Calculated properties

| Crystal | Symmetry | Method | Result |
|---|---|---|---|
| Sc5C3As | C2/m, no. 12 | r²SCAN | conventional cell volume (Z = 4) 557.6 Å³ |
| BaAg2In | R-3m | PBE | conventional cell volume (hexagonal axes, 12 atoms) 353.9 Å³ |
| LaAsO3 | P21/m | HSE06 | conventional cell volume 141.2 Å³; number of atoms in the cell 10 |
| NaZnP | P4/nmm | LAK | conventional cell volume (6 atoms) 113.0 Å³; volume per atom 18.83 Å³ |
| SrMg2Bi2 | P-3m1, no. 164 | PBEsol | conventional cell volume (Z = 1) 156.9 Å³ |
| Cs12Sn2Sb6O | P-3m1, no. 164 | r2SCAN+rVV10 | conventional cell volume 902.2 Å³; number of atoms in the cell 21; volume per atom 42.96 Å³ |
| TaNi2Ru | Ama2, no. 40 | r²SCAN | conventional cell volume (Z = 4) 206.2 Å³ |
| Rh5AuC4 | P3 | r²SCAN | conventional cell volume (80 atoms) 1014 Å³ |
| Y6IrO12 | R-3, no. 148 | r²SCAN | conventional cell volume (hexagonal axes, 57 atoms) 768.4 Å³; volume per atom 13.48 Å³ |
| MnAlO3 | Pnma | HSE06 | conventional cell volume (Z = 4) 193.4 Å³; volume per atom 9.670 Å³ |
| Sc2AlP3 | P-6m2, no. 187 | PBEsol | conventional cell volume 106.9 Å³; number of formula units Z 1; volume per atom 17.81 Å³ |
| Mg2PtPd | Cmmm, no. 65 | TM | conventional cell volume (Z = 2) 122.8 Å³ |
| Cu | Fm-3m, no. 225 | PET-OMAD-S (machine-learned potential) | conventional cell volume 45.28 Å³; number of atoms in the cell 4 |
| ScMoSbO6 | P2_1, no. 4 | r2SCAN+rVV10 | conventional cell volume (Z = 8) 826.6 Å³ |
| ZrTa2C2 | R-3m, no. 166 | r²SCAN | conventional cell volume (hexagonal axes, 30 atoms) 405.3 Å³ |
| Y8Pt8O27 | C2, no. 5 | r²SCAN | conventional cell volume (86 atoms) 1049 Å³ |
| InGaS2 | R3m, no. 160 | PBE+D3 | conventional cell volume (hexagonal axes) 289.3 Å³; number of atoms in the cell 12; volume per atom 24.11 Å³ |
| B2 MnZn | Pm-3m, no. 221 | r²SCAN | conventional cell volume 28.20 Å³; number of formula units Z 1; volume per atom 14.10 Å³ |
| NiSi | Pmmn, no. 59 | LDA | conventional cell volume 43.89 Å³; number of formula units Z 2 |
| Sc2O | P6_3mc, no. 186 | LDA | conventional cell volume 88.34 Å³; number of atoms in the cell 6 |
| Sn(OH)2 | C2/c, no. 15 | r2SCAN+rVV10 | conventional cell volume 228.6 Å³; number of formula units Z 4 |
| Li4Pt2PbSi | I-42d, no. 122 | r²SCAN | conventional cell volume 469.4 Å³; number of formula units Z 4 |
| Sb4TeSe5 | Cm, no. 8 | LDA | conventional cell volume 533.1 Å³; number of formula units Z 2 |
| Sr2HfSnO6 | P4/mmm, no. 123 | MACE-MPA-0 (machine-learned potential) | conventional cell volume 140.0 Å³; number of atoms in the cell 10 |